Simulation summary

At the r2SCAN+U+rVV10 level, AgMnSbCl6 (P-31c) shows an electrons per atom (filled shells, Ag 4d) of 9.9, a band centre from the valence band top (filled shells, Ag 4d) of -1.86 eV, an electrons per atom (filled shells, Mn 3d) of 5.2, a band centre from the valence band top (filled shells, Mn 3d) of -3.23 eV, an electrons per atom (filled shells, Sb 5s) of 2.0 and a band centre from the valence band top (filled shells, Sb 5s) of -7.41 eV. According to r²SCAN, monoclinic LaAg2F6 (lanthanum silver fluoride) (C2/m) has an electrons per atom (filled shells, F 2p) of 5.6 and a band centre from the Fermi level (filled shells, F 2p) of -3.98 eV. At the r2SCAN+rVV10 level, AgTlPo (Pnma) shows an electrons per atom (filled shells, Po 6p) of 4.4 and a band centre from the valence band top (filled shells, Po 6p) of -2.43 eV. At the r2SCAN+rVV10 level, monoclinic RbK2TlCl4 (rubidium potassium thallium chloride) (P2/m) shows an electrons per atom (filled shells, Rb 4p) of 6.0, a band centre from the valence band top (filled shells, Rb 4p) of -8.98 eV, an electrons per atom (filled shells, K 3p) of 6.0, a band centre from the valence band top (filled shells, K 3p) of -11.65 eV, an electrons per atom (filled shells, Tl 6s) of 1.9 and a band centre from the valence band top (filled shells, Tl 6s) of -2.93 eV. At the r2SCAN+rVV10 level, monoclinic Th3Bi2N2 (thorium bismuth nitride) (C2/m) shows an electrons per atom (filled shells, Bi 6p) of 3.6, a band centre from the Fermi level (filled shells, Bi 6p) of -2.09 eV, an electrons per atom (filled shells, N 2p) of 3.8 and a band centre from the Fermi level (filled shells, N 2p) of -3.64 eV. According to r2SCAN+U, rhombohedral MgMnGa2O6 (magnesium manganese gallium oxide) (R3) has an electrons per atom (filled shells, Mn 3d) of 4.8, a band centre from the valence band top (filled shells, Mn 3d) of -3.43 eV, an electrons per atom (filled shells, Ga 4s) of 0.5, a band centre from the valence band top (filled shells, Ga 4s) of -5.46 eV, an electrons per atom (filled shells, Ga 4p) of 0.7 and a band centre from the valence band top (filled shells, Ga 4p) of -3.51 eV. According to r²SCAN, tetragonal Ca-Ru-Ir-Ga compound Ca2RuIr3Ga4 (P-4m2) has an electrons per atom (filled shells, Ga 4p) of 2.2 and a band centre from the Fermi level (filled shells, Ga 4p) of -3.25 eV. At the r²SCAN level, rhombohedral Y-Ru-Zn compound Y2Ru3Zn (R-3m) shows an electrons per atom (filled shells, Y 4d) of 2.2, a band centre from the Fermi level (filled shells, Y 4d) of -2.26 eV, an electrons per atom (filled shells, Ru 4d) of 7.4, a band centre from the Fermi level (filled shells, Ru 4d) of -2.31 eV, an electrons per atom (filled shells, Zn 3d) of 9.9 and a band centre from the Fermi level (filled shells, Zn 3d) of -7.29 eV. According to r²SCAN, monoclinic Na2BrF8 (C2/m) has an electrons per atom (filled shells, Br 4p) of 2.1, a band centre from the valence band top (filled shells, Br 4p) of -7.22 eV, an electrons per atom (filled shells, F 2p) of 5.4 and a band centre from the valence band top (filled shells, F 2p) of -2.34 eV. According to r²SCAN, tetragonal Nb-Pd-Pt compound NbPd2Pt (I4/mmm) has an electrons per atom (filled shells, Nb 4d) of 4.0, a band centre from the Fermi level (filled shells, Nb 4d) of -3.24 eV, an electrons per atom (filled shells, Pd 4d) of 9.2, a band centre from the Fermi level (filled shells, Pd 4d) of -3.42 eV, an electrons per atom (filled shells, Pt 5d) of 8.9 and a band centre from the Fermi level (filled shells, Pt 5d) of -3.72 eV. According to r2SCAN+rVV10, monoclinic C12H8Br2N2O2Ru (Pc) has an electrons per atom (filled shells, C 2p) of 2.5, a band centre from the valence band top (filled shells, C 2p) of -5.46 eV, an electrons per atom (filled shells, O 2p) of 4.4, a band centre from the valence band top (filled shells, O 2p) of -6.66 eV, an electrons per atom (filled shells, Br 4p) of 5.5 and a band centre from the valence band top (filled shells, Br 4p) of -1.45 eV. According to r2SCAN+U, tetragonal Na2BaCrO4 (sodium barium chromium oxide) (I-42m) has an electrons per atom (filled shells, Ba 5p) of 5.9, a band centre from the valence band top (filled shells, Ba 5p) of -12.66 eV, an electrons per atom (filled shells, Cr 3d) of 4.0, a band centre from the valence band top (filled shells, Cr 3d) of -3.58 eV, an electrons per atom (filled shells, O 2p) of 5.1 and a band centre from the valence band top (filled shells, O 2p) of -3.43 eV. At the r²SCAN level, orthorhombic Ni-Cu-Al compound NiCu5Al2 (Pbam) shows an electrons per atom (filled shells, Ni 3d) of 9.0, a band centre from the Fermi level (filled shells, Ni 3d) of -1.94 eV, an electrons per atom (filled shells, Cu 3d) of 9.7, a band centre from the Fermi level (filled shells, Cu 3d) of -3.56 eV, an electrons per atom (filled shells, Al 3p) of 2.6 and a band centre from the Fermi level (filled shells, Al 3p) of -4.27 eV. According to r2SCAN+U, Fe(BF4)F (C2/c) has an electrons per atom (filled shells, Fe 3d) of 6.1, a band centre from the valence band top (filled shells, Fe 3d) of -3.04 eV, an electrons per atom (filled shells, B 2p) of 0.8, a band centre from the valence band top (filled shells, B 2p) of -8.21 eV, an electrons per atom (filled shells, F 2p) of 5.6 and a band centre from the valence band top (filled shells, F 2p) of -5.66 eV. According to r²SCAN, tetragonal LaPt2GaSi (lanthanum platinum gallium silicide) (P4/nmm) has an electrons per atom (filled shells, La 5d) of 2.1, a band centre from the Fermi level (filled shells, La 5d) of -2.86 eV, an electrons per atom (filled shells, La 4f) of 0.2, a band centre from the Fermi level (filled shells, La 4f) of -2.25 eV, an electrons per atom (filled shells, Pt 5d) of 8.9 and a band centre from the Fermi level (filled shells, Pt 5d) of -3.90 eV. According to r2SCAN+rVV10, BaSr2AlO (P4/mmm) has an electrons per atom (filled shells, Ba 5p) of 5.9, a band centre from the Fermi level (filled shells, Ba 5p) of -13.68 eV, an electrons per atom (filled shells, Al 3p) of 3.3, a band centre from the Fermi level (filled shells, Al 3p) of -0.72 eV, an electrons per atom (filled shells, O 2p) of 5.4 and a band centre from the Fermi level (filled shells, O 2p) of -3.94 eV.